DFT results

nickel metavanadate (space group C2/m, #12) / r2SCAN+U / volume of the conventional unit cell 198.7 Å³ / number of formula units Z 2
SrNi2P4 (space group I4/mmm) / r²SCAN / volume of the conventional unit cell 236.5 Å³ / number of formula units Z 2 / volume per atom 16.89 Å³
magnesium nitride (space group P6₃/mmc, #194) / SG4 / volume of the conventional unit cell (Z = 2) 125.2 Å³
gamma-molybdenum monocarbide / PBEsol / volume of the conventional unit cell 20.35 Å³ / number of atoms in the cell 2
ErFe₄P₂ (space group P4₂/mnm, #136) / r²SCAN / volume of the conventional unit cell (Z = 2) 191.1 Å³
RuCoPtSi₆ (space group Imm2, #44) / PET-MAD-S 1.6 (machine-learned potential) (remark: doubtful: it relaxed to a cell whose proportions differ from the given one's by over 8%) / volume of the conventional unit cell 258.8 Å³ / number of formula units Z 2
LuMg2TaO6 (space group Cm) / HSE06 / volume of the conventional unit cell (Z = 2) 246.0 Å³
Cs2TlSb (space group Imm2) / PET-MAD-S 1.6 (machine-learned potential) / volume of the conventional unit cell 356.6 Å³ / number of atoms in the cell 8
TiMoS4 (space group R3m) / BEEF-vdW / volume of the conventional unit cell (hexagonal axes, 18 atoms) 360.8 Å³ / volume per atom 20.04 Å³
K₄MgGa₅ (space group Imm2, #44) / r²SCAN / volume of the conventional unit cell 580.2 Å³ / number of formula units Z 2
cubic antiperovskite Ca₃PbO / MACE-MPA-0 (machine-learned potential) / volume of the conventional unit cell (5 atoms) 118.1 Å³ / volume per atom 23.62 Å³
AgInS2 (space group Ama2) / PET-OMAD-S (machine-learned potential) / volume of the conventional unit cell 768.1 Å³ / number of formula units Z 8 / volume per atom 24.00 Å³
GaAlAs₂ (space group P3m1, #156) / PBEsol / volume of the conventional unit cell (4 atoms) 91.01 Å³
Ru₂TiGe (space group Fm-3m, #225) / BLYP / volume of the conventional unit cell (16 atoms) 234.9 Å³ / volume per atom 14.68 Å³
TiWRuAl₃ (space group Amm2, #38) / PBEsol / volume of the conventional unit cell (12 atoms) 175.5 Å³ / volume per atom 14.62 Å³
Ag₄SnGeSe₂Te₄ (space group Cm, #8) / r²SCAN / volume of the conventional unit cell 730.6 Å³ / number of formula units Z 2
Hf₃NbC₄ (space group P4/mmm, #123) / HSE06 / volume of the conventional unit cell 96.71 Å³ / number of atoms in the cell 8
A15 niobium / r²SCAN / volume of the conventional unit cell 148.0 Å³ / number of atoms in the cell 8
Cr₃RuAl₄ (space group P4/mmm, #123) / r2SCAN+rVV10 / volume of the conventional unit cell (8 atoms) 111.3 Å³
MoRhNi2 (space group P4/mmm) / r²SCAN / volume of the conventional unit cell (Z = 1) 50.07 Å³
W2HfS2Se4 (space group P3m1) / r2SCAN+D3(BJ) / volume of the conventional unit cell 193.0 Å³ / number of atoms in the cell 9 / volume per atom 21.45 Å³
Mg₃ZnO₄ (space group Pm, #6) / r²SCAN / volume of the conventional unit cell (8 atoms) 94.29 Å³ / volume per atom 11.79 Å³
Ca₂NiFeO₄ (space group I4/mmm, #139) / r²SCAN / volume of the conventional unit cell (Z = 2) 185.8 Å³
La₄Sc₄Ge₄CN (space group Cmmm, #65) / PBEsol / volume of the conventional unit cell (Z = 2) 612.3 Å³ / volume per atom 21.87 Å³